First-principles data

- LaAl2SnSi [Cmcm]: DFT-r2SCAN volume of the conventional unit cell 443.9 Å³, number of atoms in the cell 20
- TiMoC2 [R3m]: DFT-PBEsol volume of the conventional unit cell (hexagonal axes) 120.8 Å³, number of formula units Z 3